r2SCAN gives VMn<sub>2</sub>Fe<sub>5</sub> (No. 139) a nearest neighbours (Fe–Fe) of 2.48 Å, a nearest neighbours (V–Fe) of 2.48 Å and a nearest neighbours (Mn–Fe) of 2.56 Å.
r2SCAN gives CrAlGe (No. 43) a states at the Fermi level of 0.39 per eV per atom.
r²SCAN+rVV10 predicts that SrAs2 (P21/m) has a shear modulus of 26.1 GPa, a Young's modulus of 66.3 GPa, a Poisson ratio of 0.27, a density of 5.16 g/cm³, a hydrostatic bulk modulus of 47.2 GPa and a universal anisotropy index of 1.1.
HSE06 predicts that Y<sub>6</sub>Ir<sub>2</sub>Te<sub>3</sub>Se (No. 12) has a calculated band gap of 0.0 eV.
r²SCAN with hybrid band edges predicts that amorphous Y0.6Er0.4O1.5 on 4H-SiC (remark: a learned potential made the glass; this method failed a lab check: barrier for electrons; 4f levels left out) has an electron barrier of -0.072 eV.
r²SCAN+U predicts that MgNiGe<sub>2</sub>O<sub>6</sub> (No. 15) (at 300 K) has a frequency below which heat is carried in 100 nm grains (50%) of 84 cm-1 and a frequency below which heat is carried in 100 nm grains (90%) of 226 cm-1.
r2SCAN predicts that Sr<sub>3</sub>Cu<sub>4</sub>Sn<sub>4</sub> (No. 217) has a mean Bader basin volume (Sr) of 20.7 Å³, a mean Bader basin volume (Cu) of 16.4 Å³ and a mean Bader basin volume (Sn) of 34.0 Å³.
r²SCAN with spin–orbit coupling predicts that Cs<sub>2</sub>SrV<sub>2</sub>O<sub>7</sub> (No. 15) has a r2SCAN gap with the coupling of 3.92 eV.
r²SCAN+rVV10 predicts that Ga<sub>4</sub>GeSb<sub>2</sub>Se (No. 121) has a rms displacement at 298 K (Se, c) of 0.094 Å and a rms displacement at 298 K (Se, perpendicular to c) of 0.095 Å.
PBE0 predicts that Si on Zn's site next to Sn on Zn's site in wurtzite ZnO (P63mc) (remark: Si_Zn–Sn_Zn(+4) may not be converged) has a transition level above valence band (+4/+2) of 1.85 eV.
r2SCAN predicts that La<sub>2</sub>YAg<sub>6</sub> (No. 191) has a colour CIELAB (L*) of 83, a colour CIELAB (a*) of 0.00, a colour CIELAB (b*) of 12 and a colour CIELAB (C*) of 12.
r2SCAN predicts that the (110) surface of Ti3NbRu4 (P4/mmm) (4.3 Å film) has a surface energy of 2.5 J/m2.